DFT results

SnIn4GeS8 in R3m, no. 160 | r²SCAN+rVV10 (remark: has imaginary modes) | largest imaginary phonon frequency -38 1/cm | highest phonon frequency ω_max 319 1/cm
AgWO4 in P2/c | r²SCAN (remark: has imaginary modes) | largest imaginary phonon frequency -77 1/cm
Al4La2O9 in Pbam, no. 55 | r²SCAN (remark: has imaginary modes) | largest imaginary phonon frequency -119 1/cm | highest phonon frequency ω_max 980 1/cm | highest LO phonon frequency at Γ 980 1/cm
Ag2MgScF7 in Imm2 | r²SCAN (remark: has imaginary modes) | largest imaginary phonon frequency -30 1/cm | highest phonon frequency ω_max 605 1/cm | highest LO phonon frequency at Γ 605 1/cm
Sr2ScZrO6 in C2/m | r²SCAN (remark: has imaginary modes) | largest imaginary phonon frequency -68 1/cm
NbAg2F8 in C2/m, no. 12 | r²SCAN+rVV10 (remark: has imaginary modes) | largest imaginary phonon frequency -61 1/cm
Cr2GeVSe6 in R3, no. 146 | r²SCAN (remark: has imaginary modes) | largest imaginary phonon frequency -59 1/cm | highest phonon frequency ω_max 257 1/cm
Fe2Na3Cl8 in C2/m, no. 12 | r²SCAN+U+rVV10 (remark: has imaginary modes) | largest imaginary phonon frequency -144 1/cm
VCa6O8 in I4/mmm, no. 139 | r²SCAN+U (remark: has imaginary modes) | largest imaginary phonon frequency -414 1/cm | highest phonon frequency ω_max 602 1/cm | highest LO phonon frequency at Γ 602 1/cm
In2CaBa2O6 in I4/mmm, no. 139 | r²SCAN (remark: has imaginary modes) | largest imaginary phonon frequency -104 1/cm | highest phonon frequency ω_max 699 1/cm | highest LO phonon frequency at Γ 669 1/cm
6H-strontium manganese trioxide in P63/mmc, no. 194 | r²SCAN+U (remark: has imaginary modes) | largest imaginary phonon frequency -35 1/cm | highest phonon frequency ω_max 818 1/cm
Ru2HfBa3O9 in P63/mmc, no. 194 | r²SCAN (remark: has imaginary modes) | largest imaginary phonon frequency -771 1/cm